First-principles data

At the WC level, Y3AuZn2 in P-3m1 shows a N(E) within ~0.2 eV of EF of 0.811 states/eV per atom.

At the HSE12s+SOC level, Ir₇Ag in P4/mmm shows a N(E) within ~0.2 eV of EF of 0.671 states/eV per atom.

At the MS0 level, Pt₂Nb₃ in P6₃/mmc shows a N(E) within ~0.2 eV of EF of 0.967 states/eV per atom.

According to r2SCAN meta-GGA, CaIr2SiGe in I4mm has a N(E) within ~0.2 eV of EF of 0.253 states/eV per atom, a direction-averaged Drude plasma frequency of 4.394 eV, an intraband plasma frequency ωp (E ∥ ab) of 4.018 eV, an intraband plasma frequency ωp (E ∥ c) of 5.065 eV, a (ρλ)_avg over directions of 18.54 10⁻¹⁶ Ω m² and a bulk resistivity × MFP, basal plane of 21.34 10⁻¹⁶ Ω m².

According to HSE06 hybrid DFT, Ta₂CB in P-3m1 has a N(E) within ~0.2 eV of EF of 0.365 states/eV per atom.

According to PBEsol+SOC, In₃Au₃Pd₂ in P-62m has a N(E) within ~0.2 eV of EF of 0.225 states/eV per atom.

According to GGA-PBEsol, PbHgAg₂S₂Te₂ in C2 has a N(E) within ~0.2 eV of EF of 0.253 states/eV per atom.

At the r2SCAN+rVV10 level, NiPt₂Fe in P4/mmm (+1% biaxial strain parallel to (001)) shows a N(E) within ~0.2 eV of EF of 0.601 states/eV per atom, an average band velocity magnitude at EF of 4.212 10⁵ m/s, a spin polarization near the Fermi level of -56.17 % and a largest local magnetic moment (spin contribution) of 3.452 μ_B.

At the DFT-LDA level, Co₂Mg₂Ge in P4/mbm shows a N(E) within ~0.2 eV of EF of 0.765 states/eV per atom and a largest local magnetic moment (spin contribution) of 0.000 μ_B.

According to HSE06 hybrid DFT, Al₅Ni₂PtCo₂ in P4mm has a N(E) within ~0.2 eV of EF of 0.236 states/eV per atom.

According to GGA-PBEsol, TaW2 in Fd-3m has a N(E) within ~0.2 eV of EF of 0.920 states/eV per atom, a polycrystalline shear modulus in the Voigt-Reuss-Hill approximation of 90.36 GPa, an isotropic Young's modulus in the Voigt–Reuss–Hill (VRH) scheme of 244.2 GPa, a stiffness matrix element C11 of 365.1 GPa, a stiffness matrix element C12 of 227.2 GPa and a stiffness matrix element C44 of 108.3 GPa.

According to GGA-PBEsol, Ni₅Co in C2/m has a N(E) within ~0.2 eV of EF of 1.311 states/eV per atom, a spin polarization near the Fermi level of -75.72 % and a largest local magnetic moment (spin contribution) of 1.709 μ_B.

At the r2SCAN meta-GGA level, the (100) In₈Sr surface in I4/mmm (d_slab = 14.7 Å) (remark: doubtful) shows a N(E) within ~0.2 eV of EF of 0.347 states/eV per atom.

At the LDA (VWN) level, InAg₂Lu in Fm-3m shows a N(E) within ~0.2 eV of EF of 0.360 states/eV per atom and an average band velocity magnitude at EF of 7.729 10⁵ m/s.

According to optB86b-vdW, Mo₅NbN₃ in P3m1 has a N(E) within ~0.2 eV of EF of 0.558 states/eV per atom.

At the HSE06 hybrid DFT level, IrPt3 in P4/mmm (remark: doubtful) shows a N(E) within ~0.2 eV of EF of 0.874 states/eV per atom.